AgCrP2S6 (P2/c, no. 13) / r2SCAN+rVV10 / maximum phonon frequency 661 cm-1 / mean phonon frequency 263 cm-1 / Θ_D from the first moment of the phonon DOS 505 K / largest phonon band gap 71 cm-1 / E_ZPE 49.0 meV per atom / specific heat c_v at 298 K 0.511 kJ/(kg K)
Ti4Os5Ge (P2_1/m, no. 11), (111)-oriented surface / r2SCAN meta-GGA / γ_surf 3.1 J m⁻²
CsFe2S3 (Cmcm, no. 63) / r2SCAN+rVV10 and HSE06 / ion-clamped dielectric constant 5.27 / ε_ionic 2.29 / refractive index (RI) 2.30 / birefringence Δn 0.619 / normal-incidence reflectance below the band gap 0.155 / α_el 20.9 Å³ per formula unit
Ta4NiGe (I422, no. 97) / r2SCAN meta-GGA / average Bader charge of Ta 0.67 e / average Bader charge of Ni -1.32 e / average Bader charge of Ge -1.35 e
GaAlPSb (I2_12_12_1, no. 24) / M05-2X / calculated minimum direct energy gap 2.935 eV
Sc4BN5 (Cc, no. 9) / r2SCAN meta-GGA / volumetric mass density 4.00 g cm⁻³ / decomposition energy (negative if stable) 40 meV per atom / cohesive energy of the solid 6.60 eV atom⁻¹
Sr4Se3S (Pm-3m, no. 221) / r2SCAN+rVV10 / elastic shear modulus 32 GPa / Young's modulus 79 GPa
KSr2LaTe4 (P2/m, no. 10) / HSE06 hybrid DFT / calculated E_g^dir 1.65 eV / calculated band gap with SOC 1.37 eV / calculated direct gap E_g,dir with spin-orbit coupling included 1.37 eV
Ga7P2As5 (Cm, no. 8), neutral Ga vacancy (site 5 of 7), 28-atom simulation cell, with respect to the elemental phases / PET-OMat-S (machine-learned potential) / E_f 3.0 eV
CaSn6Os2F6 (Fm-3m, no. 225) / r2SCAN meta-GGA / atomic volume 19 Å³/atom
Sr2ZnGa (R3m, no. 160) / GGA-PBEsol / formation enthalpy -0.3 eV atom⁻¹
In4AsPBi2 (I-4, no. 82), +1.5% equibiaxial strain in (001), other strain components zero / GGA-PBEsol / E_strained − E_unstrained 4.384 meV per atom / mean in-plane stress (negative in compression) 1.425 GPa
AgBiVO5 (C2/c, no. 15) / r2SCAN meta-GGA / V_zz(V) 0.76 ×10²¹ V/m² / V-site field-gradient asymmetry parameter 0.33 / absolute value of the nuclear quadrupole coupling constant of vanadium 0.956 MHz / frequency of the uppermost V NQR line 0.203 MHz
CdMoTeO6 (P-42_1m, no. 113), H in an interstitial position / r2SCAN+rVV10 with HSE06 band edges / unpaired-spin count for q = +1 0.00 / unpaired-spin count for q = 0 1 / unpaired-spin count for q = -1 0.00
ZnNiAl4O8 (R3m, no. 160) / r2SCAN+U / Weiss constant θ -13 K
Pt2PbSb (Pmmn, no. 59) / GGA-PBEsol / calculated band gap 0.0 eV
La2Ni2Zn (Cmmm, no. 65) / r2SCAN meta-GGA / width of the hyperbolic region 0.00 eV / ⟨ε_2^inter⟩ (800–2500 nm) 42
Ca2SnBi5 (Cmmm, no. 65) / r2SCAN+rVV10 / ε_1 at 633 nm -23 / imaginary part of the dielectric constant at a wavelength of 633 nm 15
amorphous Zr0.76Hf0.12Ti0.12O2 / r2SCAN+rVV10 (remark: a learned potential made the glass) / ⟨Z*⟩ of Hf 5.10 e / ⟨Z*⟩ of O -2.59 e / ⟨Z*⟩ of Ti 4.78 e / ⟨Z*⟩ of Zr 5.26 e
Cs2PtH4 (P4_2/mnm, no. 136), holes / HSE06 + spin-orbit coupling (remark: The holes are so heavy that they may hop rather than move in bands, which the calculation assumes) / S at carrier concentration 1e+18 cm⁻³ and T = 900 K 818 uV/K / S at carrier concentration 1e+19 cm⁻³ and T = 900 K 620 uV/K / S at carrier concentration 1e+20 cm⁻³ and T = 900 K 421 uV/K / S at carrier concentration 1e+21 cm⁻³ and T = 900 K 218 uV/K
FeRhSbO6 (P-31c, no. 163) / HSE06 hybrid DFT / maximum absolute site-projected moment within Fe spheres 4.12 Bohr magnetons / maximum absolute site-projected moment within Rh spheres 0.57 Bohr magnetons / maximum absolute site-projected moment within O spheres 0.12 Bohr magnetons
CaIn2I4 (C2/m) / r2SCAN+rVV10 / calculated direct gap E_g,dir with spin-orbit coupling included 2.63 eV
Bi2NiMnO6 (P21/c) / r2SCAN+U / absolute value of the nuclear quadrupole coupling constant of nickel 3.16 MHz / frequency of the uppermost Ni NQR line 1.61 MHz / V_zz(Mn) -0.49 ×10²¹ V/m² / Mn-site field-gradient asymmetry parameter 0.92 / absolute value of the nuclear quadrupole coupling constant of manganese 3.88 MHz / frequency of the uppermost Mn NQR line 1.04 MHz
Lu3CuGeS7 (P63), (10-10) surface / r2SCAN meta-GGA / surface IP 5.9 eV
AgZnIrF6 (P-31c) / r2SCAN meta-GGA (remark: without LO-TO splitting) / ω_max(Γ) 527 cm-1
CsFe2F6 (Pnma) / r2SCAN+U / minimum iron–fluorine bond distance d_min 1.92 angstrom / minimum cesium–fluorine bond distance d_min 3.12 angstrom
TiMn2Co (F-43m, no. 216) / r2SCAN meta-GGA / average Bader charge of Ti 1.23 e / average Bader charge of Mn -0.08 e / average Bader charge of Co -1.06 e
C24H28Nd2O26 (P-1, no. 2), (001)-oriented surface, O termination above H and HO, from the bulk band edges / r2SCAN+rVV10 (remark: 4f levels left out) / surface IP 5.5 eV
AlSiCN (P3m1, no. 156), temperature: 300 / r2SCAN meta-GGA / LTC in the direction of easiest heat flow at 300 K from the phonon Boltzmann equation at the r2SCAN level 325.99 W/(m K) / mean κ_lat at 300 K with no phonon–isotope scattering (r2SCAN phonon BTE) 302.93 W/(m K) / four-phonon (4ph) share of scattering among the phonons responsible for heat transport at 300 K from the Peierls–Boltzmann equation in r2SCAN 1.5 % / phonon mean free path at 50% cumulative lattice thermal conductivity at 300 K (BTE, r2SCAN) 420.4 nm / a-axis lattice thermal conductivity at 300 K (r2SCAN, phonon BTE) 325.99 W/(m K) / κ_L along b at 300 K (r2SCAN, phonon BTE) 325.99 W/(m K)
LaZnIn2 (Cmcm, no. 63) / r2SCAN meta-GGA / atomic volume 25 Å³/atom
C15H9F3O2 (P2_1, no. 4) / HSE06 hybrid DFT / calculated E_g^dir 4.07 eV / calculated band gap with SOC 4.03 eV
CsTbZnSe3 (Cmcm, no. 63), Mg substitutional on Tb / r2SCAN+rVV10 with HSE06 band edges (remark: further charges may be stable) / ZPL of the conduction-band-to-defect transition (initial charge state 0) 2.29 eV / relaxation energy for electron capture in charge state 0 0.94 eV / average vibrational quantum for electron capture by a centre of charge 0 18 meV / lower-bound Huang-Rhys factor for capture of an electron by the defect with charge 0 53.0 / classical barrier for nonradiative electron capture in the 0 charge state 0.49 eV / emission maximum assuming radiative electron capture by a center of charge 0 1.35 eV